{"formula": "δ-FeAl3Si2", "sg": "Pbcn, No. 60", "xc": "r2SCAN meta-GGA", "plasma energy in r2SCAN [eV]": 2.73, "resistivity at 300 K of a square wire 8 nm wide in r2SCAN [μΩ cm]": 53.8, "phonon-limited resistivity at 77 K by Ziman's formula in r2SCAN [μΩ cm]": 7.20, "Drude lifetime of the electrons at 300 K in r2SCAN [fs]": 8.8, "rise of the phonon-limited resistivity with temperature at 300 K in r2SCAN [% per K]": 0.403, "ratio of the highest to the lowest resistivity by direction in r2SCAN": 2.89}
{"formula": "tetragonal Na4AgAu", "sg": "I422, No. 97", "case": "spin-orbit: if heavy", "xc": "the bands' velocities (r2SCAN, with PBEsol's spin-orbit correction)", "plasma energy in r2SCAN [eV]": 5.41}
{"formula": "tetragonal YThN2", "sg": "P4/mmm, No. 123", "xc": "r2SCAN meta-GGA", "plasma energy in r2SCAN [eV]": 5.53, "resistivity at 300 K of a square wire 8 nm wide in r2SCAN [μΩ cm]": 27.4, "phonon-limited resistivity at 77 K by Ziman's formula in r2SCAN [μΩ cm]": 0.97, "Drude lifetime of the electrons at 300 K in r2SCAN [fs]": 12.2, "rise of the phonon-limited resistivity with temperature at 300 K in r2SCAN [% per K]": 0.436, "ratio of the highest to the lowest resistivity by direction in r2SCAN": 1.06}
{"formula": "La3Th2As5", "sg": "I4/mmm", "case": "spin-orbit: if heavy", "xc": "the bands' velocities (r2SCAN, with PBEsol's spin-orbit correction)", "plasma energy in r2SCAN [eV]": 3.68}
{"formula": "orthorhombic HfRh2", "sg": "Cmmm, No. 65", "xc": "r2SCAN meta-GGA", "plasma energy in r2SCAN [eV]": 4.71, "resistivity at 300 K of a square wire 8 nm wide in r2SCAN [μΩ cm]": 17.7, "phonon-limited resistivity at 77 K by Ziman's formula in r2SCAN [μΩ cm]": 2.52, "Drude lifetime of the electrons at 300 K in r2SCAN [fs]": 14.4, "rise of the phonon-limited resistivity with temperature at 300 K in r2SCAN [% per K]": 0.358, "ratio of the highest to the lowest resistivity by direction": 2.41}